cubic TiV₂O₄ (Fd3̄m) | r²SCAN+U, from the elastic constants | longitudinal sound speed of a polycrystal 7.69 km/s | shear sound speed of a polycrystal 3.84 km/s | Debye temperature from the elastic constants 576 K
tetragonal Cs₂UO₄ (cesium monouranate) (I4/mmm) | r²SCAN, from the elastic constants | longitudinal sound speed of a polycrystal 3.49 km/s | shear sound speed of a polycrystal 1.93 km/s | Debye temperature from the elastic constants 216 K
rhombohedral CdAlSbTe (R3m) | r²SCAN+rVV10, from the elastic constants | longitudinal sound speed of a polycrystal 3.90 km/s | shear sound speed of a polycrystal 2.09 km/s | Debye temperature from the elastic constants 217 K